Computed values

We ran GGA-PBE on hexagonal LaRhSn (P6̄2m) and found that its cell volume is 212.1 Å³ and its number of formula units Z is 3.